DFT results

When orthorhombic Ba₄Mn₂O₇ (space group Cmce) is calculated with r2SCAN+U shifted to the HSE06 gap, the absorption threshold for vertical transitions at α = 1 μm⁻¹ is 3.20 eV, the calculated onset energy in excess of the band gap E_g is 0.02 eV, the absorption threshold for vertical transitions at α = 10 μm⁻¹ is 3.29 eV, the absorption coefficient at 589 nm from direct transitions is 0.00 per μm and the ideal PCE at 0.5 μm absorber thickness (direct transitions only) is 2.8 %.

When pseudowollastonite (CaSiO3) (space group C2/c) is calculated with DFT (r2SCAN), the energy above the ground-state hull is 17 meV/atom, the E_coh per atom is 6.31 eV per atom and the theoretical density is 2.92 g/cm3. When CaSiO3 (pseudowollastonite (triclinic), P-1) is measured, the density is 2.899 g/cm³ (298 K).

We ran DFT (r2SCAN) on orthorhombic V₅Ga (space group Cmmm) and found that its density of states at the Fermi level is 0.80 per eV per atom.

When the cubic Cs₂PbCl₆(110)/tetragonal CuGaS₂(110) interface is calculated with r2SCAN+rVV10 with HSE06 band edges, the band offset VBM(film) − VBM(substrate) is -1.15 eV and the band offset CBM(film) − CBM(substrate) is -0.914 eV.

When free carriers (electrons) in orthorhombic Ga₂SeS₂ (space group Imm2) is calculated with HSE06 + SOC, the max. power factor/τ (T = 300 K) is 6.1 ×10¹⁰ W/(m K² s), the max. power factor/τ (T = 600 K) is 20 ×10¹⁰ W/(m K² s) and the max. power factor/τ (T = 900 K) is 37 ×10¹⁰ W/(m K² s).

We ran r2SCAN+U on monoclinic SrCaCrNbO₆ (space group Pc) and found that its K_0 is 179 GPa.

When holes in monoclinic PtCr₂O₈ (space group C2/m) is calculated with HSE06 + SOC, the thermopower at 600 K for a doping level of 1e+18 cm⁻³ is 758 μV/K, the thermopower at 600 K for a doping level of 1e+19 cm⁻³ is 559 μV/K, the thermopower at 600 K for a doping level of 1e+20 cm⁻³ is 361 μV/K and the thermopower at 600 K for a doping level of 1e+21 cm⁻³ is 163 μV/K.

We ran PET-OMat-S (machine-learned potential) on trigonal ZnCd₅Se₂Te₄ (space group P3m1) and found that its heat of formation is -0.5 eV per atom.

We ran DFT (r2SCAN) on orthorhombic Sc₂CoCuSn₂ (space group Pmc2₁) and found that its maximum atomic magnetic moment μ_max is 1.49 Bohr magnetons, its magnetization is 0.00 T, its magnitude of the spin polarisation of the Fermi-level density of states is 0.00 % and its energy of the lowest non-ferromagnetic order relative to the ferromagnetic state is -59 meV per magnetic atom.

When hexagonal Ti₆BP₂ (space group P-62m) is calculated with DFT (PBEsol), the heat of formation is -1.0 eV per atom.

We ran HSE06 + SOC on free carriers (electrons) in monoclinic Al₇BN₈ (space group Cm) and found that its max. power factor/τ (T = 300 K) is 3.0 ×10¹⁰ W/(m K² s), its max. power factor/τ (T = 600 K) is 8.3 ×10¹⁰ W/(m K² s) and its max. power factor/τ (T = 900 K) is 16 ×10¹⁰ W/(m K² s).

When SrMg2RhGa (space group P4/mmm) is calculated with DFT (r2SCAN), the Sr magnetic moment is 0.07 Bohr magnetons and the Rh magnetic moment is 0.09 Bohr magnetons.

When cubic ZnSc₂Se₄ (space group Fd-3m) (temperature: 300 K) is calculated with DFT (r2SCAN), the phonon frequency at 50% of cumulative κ_lat (grain size 100 nm) is 56 1/cm and the phonon frequency at 90% of cumulative κ_lat (grain size 100 nm) is 151 1/cm.

We ran hybrid DFT (HSE06) on triclinic Cu₄O(PO₄)₂ (space group P-1) and found that its electronic dielectric constant is 3.37, its refractive index n is 1.84, its optical birefringence is 0.116, its sub-bandgap reflectance is 0.087 and its high-frequency polarizability α_∞ is 17.9 Å³ per formula unit.

When monoclinic Cd₃Zn₃S₂Te₄ (space group Cm) ((001) in-plane biaxial strain of +1.5%) is calculated with PET-OMAD-S (machine-learned potential), the wavenumber of the lowest-lying optical phonon at the Brillouin zone centre (negative if imaginary) is 24.79 1/cm.

We ran r2SCAN + SOC on KCd4As3 (space group R-3m) (remark: The undoped crystal's own electrons and holes change the coefficient by 10 μV/K or more up to 10¹⁹ per cm³ at 300 K, up to 10²⁰ at 600 K and up to 10²⁰ at 900 K, and the second set's often at heavier doping and lower temperature too. Those values, of which some even have their sign reversed, hang on the gap, and on giving electrons and holes the same relaxation time. r2SCAN usually makes a gap too narrow) and found that its intrinsic S_aa(300 K) is -114 μV/K, its intrinsic S_aa(600 K) is -92 μV/K, its intrinsic S_aa(900 K) is -79 μV/K, its intrinsic Seebeck coefficient along the c axis at 300 K is 188 μV/K, its intrinsic Seebeck coefficient along the c axis at 600 K is 191 μV/K and its intrinsic Seebeck coefficient along the c axis at 900 K is 170 μV/K.